Fe10SnSi in C2/m; DFT-r2SCAN (remark: doubtful: it includes the strain energy of another functional's geometry); energy of mixing from Fe5Sn and Fe5Si in the Cmmm structure: 22.67 meV/atom